Computed values

r²SCAN+rVV10 run on Au2Sn2Si3P6 [I-42m] finished: E_f = -0.2 eV atom⁻¹
PET-OMat-S (machine-learned potential) run on SrCa3Ge2S8 [C2, monoclinic] finished: E_f = -1.4 eV atom⁻¹
HSE06 run on FeB-type HfSi (remark: doubtful: it includes the strain energy of another functional's geometry) finished: E_f = -0.9 eV atom⁻¹ [observed: formation enthalpy -142.26 kJ/mol]
HSE06 run on HfCuZn [Immm, orthorhombic] (remark: doubtful: it includes the strain energy of another functional's geometry) finished: E_f = -0.1 eV atom⁻¹
r2SCAN run on Si5Ge3Sn2 [Cm, monoclinic] finished: E_f = 0.1 eV atom⁻¹
PET-OMat-S (machine-learned potential) run on AuCu4Pd [F-43m, cubic] finished: E_f = 0.0 eV atom⁻¹
r²SCAN+rVV10 run on K2SrAsS4 [P1, triclinic] finished: E_f = -1.3 eV atom⁻¹
r2SCAN run on Ba2Y2S5 [Pnma] finished: E_f = -2.4 eV atom⁻¹
MACE-MPA-0 (machine-learned potential) run on Pt2Co2GeSi3 [Pm, monoclinic] finished: E_f = -0.6 eV atom⁻¹
r2SCAN run on Hf2AsP [P63/mmc, hexagonal] finished: E_f = -1.4 eV atom⁻¹
r2SCAN run on RbCuC2 [P4/mmm] finished: E_f = 0.2 eV atom⁻¹
LDA run on Cd4ZnS5 [I-4m2, tetragonal] finished: E_f = -0.7 eV atom⁻¹
r²SCAN+rVV10 run on CrAsTe4 [P2/m, monoclinic] finished: E_f = -0.1 eV atom⁻¹
PET-OMat-S (machine-learned potential) run on MoNiSi2 [P4/nmm, tetragonal] finished: E_f = -0.5 eV atom⁻¹
HSE06 run on Ba2ZnO3 [C2/c] finished: E_f = -2.3 eV atom⁻¹
r²SCAN+U run on TlFeO3 [Pnma, orthorhombic] finished: E_f = -1.3 eV atom⁻¹